tetragonal GaInN2 in #122
functional: GFN1-xTB (tight binding)
volume: 15 Å³/atom

trigonal Cl9Cu2K3Mg in #164
functional: r2SCAN
energy above hull: 49 meV/atom
cohesive energy: 3.19 eV/atom
density: 2.81 g/cm³